Computed values

Formula	Symmetry	Method	Result
monoclinic Zr2ZnAl2	C2/m	r2SCAN	unscreened plasma frequency 2.69 eV; Fermi velocity v_F (rms) 2.80 ×10⁵ m/s; ρ_0λ product 21.3 ×10⁻¹⁶ Ω m²; lowest Drude plasma frequency 2.19 eV; highest plasma frequency ω_p in any direction 3.21 eV; resistivity scaling figure of merit ρλ for the best axis 15.5 ×10⁻¹⁶ Ω m²
La4S7	I-42m	r2SCAN	unscreened plasma frequency 3.37 eV; Fermi velocity v_F (rms) 10.8 ×10⁵ m/s; ρ_0λ product 46.6 ×10⁻¹⁶ Ω m²; lowest Drude plasma frequency 0.07 eV; highest plasma frequency ω_p in any direction 4.13 eV; resistivity scaling figure of merit ρλ for the best axis 31.1 ×10⁻¹⁶ Ω m²
Mn2CuSn2	Pmma	r2SCAN	unscreened plasma frequency 2.84 eV; Fermi velocity v_F (rms) 3.79 ×10⁵ m/s; ρ_0λ product 25.2 ×10⁻¹⁶ Ω m²; lowest Drude plasma frequency 2.17 eV; highest plasma frequency ω_p in any direction 3.47 eV; resistivity scaling figure of merit ρλ for the best axis 19.3 ×10⁻¹⁶ Ω m²
BaMgCu	I4/mmm	r2SCAN	unscreened plasma frequency 3.68 eV; Fermi velocity v_F (rms) 4.49 ×10⁵ m/s; ρ_0λ product 17.9 ×10⁻¹⁶ Ω m²; lowest Drude plasma frequency 2.82 eV; highest plasma frequency ω_p in any direction 4.04 eV; resistivity scaling figure of merit ρλ for the best axis 15.1 ×10⁻¹⁶ Ω m²
tetragonal MnRu3Ir12	P4/mmm	r2SCAN	unscreened plasma frequency 6.13 eV; Fermi velocity v_F (rms) 4.76 ×10⁵ m/s; ρ_0λ product 6.81 ×10⁻¹⁶ Ω m²; lowest Drude plasma frequency 4.45 eV; highest plasma frequency ω_p in any direction 6.82 eV; resistivity scaling figure of merit ρλ for the best axis 5.65 ×10⁻¹⁶ Ω m²
trigonal NbV3Sn2C2	P3m1	r2SCAN	unscreened plasma frequency 4.30 eV; Fermi velocity v_F (rms) 4.35 ×10⁵ m/s; ρ_0λ product 12.5 ×10⁻¹⁶ Ω m²; lowest Drude plasma frequency 2.49 eV; highest plasma frequency ω_p in any direction 4.96 eV; resistivity scaling figure of merit ρλ for the best axis 9.24 ×10⁻¹⁶ Ω m²
tetragonal IrZnIn4	I4/mcm	r2SCAN	unscreened plasma frequency 4.16 eV; Fermi velocity v_F (rms) 5.79 ×10⁵ m/s; ρ_0λ product 17.5 ×10⁻¹⁶ Ω m²; lowest Drude plasma frequency 4.00 eV; highest plasma frequency ω_p in any direction 4.47 eV; resistivity scaling figure of merit ρλ for the best axis 15.0 ×10⁻¹⁶ Ω m²
Th3P4-type U3Sb4	-	r2SCAN+rVV10	unscreened plasma frequency 1.21 eV; Fermi velocity v_F (rms) 1.54 ×10⁵ m/s; ρ_0λ product 55.7 ×10⁻¹⁶ Ω m²; degree of transport spin polarisation 14 %
tetragonal LaCuAgSn2	I-4m2	r2SCAN	unscreened plasma frequency 4.27 eV; Fermi velocity v_F (rms) 7.58 ×10⁵ m/s; ρ_0λ product 21.2 ×10⁻¹⁶ Ω m²; lowest Drude plasma frequency 4.10 eV; highest plasma frequency ω_p in any direction 4.36 eV; resistivity scaling figure of merit ρλ for the best axis 19.9 ×10⁻¹⁶ Ω m²
orthorhombic ZnRh3O6	Cmmm	r2SCAN	unscreened plasma frequency 2.34 eV; Fermi velocity v_F (rms) 2.15 ×10⁵ m/s; ρ_0λ product 23.2 ×10⁻¹⁶ Ω m²; lowest Drude plasma frequency 1.36 eV; highest plasma frequency ω_p in any direction 3.37 eV; resistivity scaling figure of merit ρλ for the best axis 14.5 ×10⁻¹⁶ Ω m²
Mn6RuPt	P4/mmm	r2SCAN	unscreened plasma frequency 3.87 eV; Fermi velocity v_F (rms) 4.46 ×10⁵ m/s; ρ_0λ product 15.3 ×10⁻¹⁶ Ω m²; lowest Drude plasma frequency 2.88 eV; highest plasma frequency ω_p in any direction 4.28 eV; resistivity scaling figure of merit ρλ for the best axis 12.7 ×10⁻¹⁶ Ω m²
Y2PtAu3Al4	P-4m2	r2SCAN	unscreened plasma frequency 5.16 eV; Fermi velocity v_F (rms) 6.70 ×10⁵ m/s; ρ_0λ product 12.8 ×10⁻¹⁶ Ω m²; lowest Drude plasma frequency 3.87 eV; highest plasma frequency ω_p in any direction 5.70 eV; resistivity scaling figure of merit ρλ for the best axis 10.5 ×10⁻¹⁶ Ω m²
tetragonal YZr2InN	P4/mmm	r2SCAN	unscreened plasma frequency 3.49 eV; Fermi velocity v_F (rms) 3.52 ×10⁵ m/s; ρ_0λ product 15.5 ×10⁻¹⁶ Ω m²; lowest Drude plasma frequency 3.34 eV; highest plasma frequency ω_p in any direction 3.77 eV; resistivity scaling figure of merit ρλ for the best axis 13.0 ×10⁻¹⁶ Ω m²
tetragonal Nb5Ge2As	I4/mcm	r2SCAN	unscreened plasma frequency 4.55 eV; Fermi velocity v_F (rms) 5.14 ×10⁵ m/s; ρ_0λ product 12.6 ×10⁻¹⁶ Ω m²; lowest Drude plasma frequency 4.48 eV; highest plasma frequency ω_p in any direction 4.69 eV; resistivity scaling figure of merit ρλ for the best axis 12.5 ×10⁻¹⁶ Ω m²
monoclinic In3GaBi	P21/m	r2SCAN+rVV10	unscreened plasma frequency 4.85 eV; Fermi velocity v_F (rms) 8.47 ×10⁵ m/s; ρ_0λ product 19.0 ×10⁻¹⁶ Ω m²; lowest Drude plasma frequency 4.46 eV; highest plasma frequency ω_p in any direction 5.29 eV; resistivity scaling figure of merit ρλ for the best axis 16.3 ×10⁻¹⁶ Ω m²
LaNi2SnSb	P4/nmm	r2SCAN	unscreened plasma frequency 4.32 eV; Fermi velocity v_F (rms) 5.44 ×10⁵ m/s; ρ_0λ product 15.2 ×10⁻¹⁶ Ω m²; lowest Drude plasma frequency 3.77 eV; highest plasma frequency ω_p in any direction 4.57 eV; resistivity scaling figure of merit ρλ for the best axis 13.4 ×10⁻¹⁶ Ω m²
orthorhombic MgCoIn2	Imm2	r2SCAN	unscreened plasma frequency 3.60 eV; Fermi velocity v_F (rms) 4.73 ×10⁵ m/s; ρ_0λ product 19.3 ×10⁻¹⁶ Ω m²; lowest Drude plasma frequency 2.71 eV; highest plasma frequency ω_p in any direction 4.00 eV; resistivity scaling figure of merit ρλ for the best axis 14.9 ×10⁻¹⁶ Ω m²
orthorhombic Ba3Zn9Ga2	Immm	r2SCAN	unscreened plasma frequency 3.35 eV; Fermi velocity v_F (rms) 4.05 ×10⁵ m/s; ρ_0λ product 20.4 ×10⁻¹⁶ Ω m²; lowest Drude plasma frequency 2.13 eV; highest plasma frequency ω_p in any direction 3.93 eV; resistivity scaling figure of merit ρλ for the best axis 15.3 ×10⁻¹⁶ Ω m²
tetragonal Sr2Pt7GaP3	I-4m2	r2SCAN	unscreened plasma frequency 2.31 eV; Fermi velocity v_F (rms) 3.34 ×10⁵ m/s; ρ_0λ product 32.5 ×10⁻¹⁶ Ω m²; lowest Drude plasma frequency 0.55 eV; highest plasma frequency ω_p in any direction 2.80 eV; resistivity scaling figure of merit ρλ for the best axis 22.3 ×10⁻¹⁶ Ω m²
rhombohedral SrCa2YAu4	R-3m	r2SCAN	unscreened plasma frequency 4.81 eV; Fermi velocity v_F (rms) 5.91 ×10⁵ m/s; ρ_0λ product 13.3 ×10⁻¹⁶ Ω m²; lowest Drude plasma frequency 4.39 eV; highest plasma frequency ω_p in any direction 5.01 eV; resistivity scaling figure of merit ρλ for the best axis 12.3 ×10⁻¹⁶ Ω m²
rhombohedral Mg2Rh3Ge2	R3m	r2SCAN	unscreened plasma frequency 4.78 eV; Fermi velocity v_F (rms) 4.92 ×10⁵ m/s; ρ_0λ product 11.6 ×10⁻¹⁶ Ω m²; lowest Drude plasma frequency 3.63 eV; highest plasma frequency ω_p in any direction 5.26 eV; resistivity scaling figure of merit ρλ for the best axis 9.49 ×10⁻¹⁶ Ω m²
tetragonal NiRh4CuGa2	P4/mmm	r2SCAN	unscreened plasma frequency 4.68 eV; Fermi velocity v_F (rms) 4.90 ×10⁵ m/s; ρ_0λ product 12.9 ×10⁻¹⁶ Ω m²; lowest Drude plasma frequency 4.47 eV; highest plasma frequency ω_p in any direction 4.78 eV; resistivity scaling figure of merit ρλ for the best axis 12.2 ×10⁻¹⁶ Ω m²
orthorhombic Ba2Zn3Ga	Fmmm	r2SCAN	unscreened plasma frequency 3.17 eV; Fermi velocity v_F (rms) 3.38 ×10⁵ m/s; ρ_0λ product 20.7 ×10⁻¹⁶ Ω m²; lowest Drude plasma frequency 2.63 eV; highest plasma frequency ω_p in any direction 3.60 eV; resistivity scaling figure of merit ρλ for the best axis 17.1 ×10⁻¹⁶ Ω m²
tetragonal Hf2Ni2Bi	P4/mbm	r2SCAN	unscreened plasma frequency 3.35 eV; Fermi velocity v_F (rms) 4.67 ×10⁵ m/s; ρ_0λ product 21.5 ×10⁻¹⁶ Ω m²; lowest Drude plasma frequency 2.62 eV; highest plasma frequency ω_p in any direction 4.46 eV; resistivity scaling figure of merit ρλ for the best axis 12.3 ×10⁻¹⁶ Ω m²